DFT results

Calculations on rhombohedral HfCdN2 (R-3m) with DFT-r2SCAN yield a unit cell volume (hexagonal axes, 12 atoms) of 152.0 Å³ and a volume per atom of 12.67 Å³. Calculations on hexagonal ThK2F6 (P-62m) with r2SCAN+rVV10 yield a conventional cell volume of 139.2 Å³ and a number of formula units Z of 1. With r2SCAN+rVV10, we obtain for monoclinic PaTlI6 (C2/m) a unit-cell volume of 734.1 Å³, a number of formula units Z of 2 and a volume per atom of 45.88 Å³. With DFT-r2SCAN, we obtain for orthorhombic RhScAs (Pnma) a conventional cell volume of 196.6 Å³ and a number of formula units Z of 4. Calculations on tetragonal GaAlPAs (P-4m2) with PET-OMat-S (machine-learned potential) yield a unit cell volume (8 atoms) of 177.6 Å³. Calculations on Cr3Si-type PtMo3 with DFT-PBEsol yield a unit cell volume (8 atoms) of 121.8 Å³ and a volume per atom of 15.22 Å³. With DFT-r2SCAN, we obtain for monoclinic SmPmLi2Se4 (P2/m) a volume of the conventional unit cell (Z = 1) of 195.2 Å³. Calculations on orthorhombic Ga3Pd5Y2 (Cmc21) with DFT-r2SCAN yield a unit cell volume of 695.6 Å³, a number of formula units Z of 4 and a volume per atom of 17.39 Å³. Calculations on orthorhombic SiGe (Pmm2) with GFN1-xTB (tight binding) yield a volume of the conventional unit cell (8 atoms) of 185.2 Å³. Calculations on monoclinic Zn4SSe2Te (Pm) with PET-OMat-S+D3(BJ) (machine-learned potential) yield a volume of the unit cell of 185.1 Å³ and a number of atoms in the cell of 8. With DFT-PBEsol, we obtain for tetragonal Pb5SSe2Te2 (I4mm) a unit cell volume of 600.3 Å³ and a number of formula units Z of 2. With DFT-r2SCAN, we obtain for orthorhombic TcTiHf (Imma) a unit cell volume (Z = 4) of 209.2 Å³.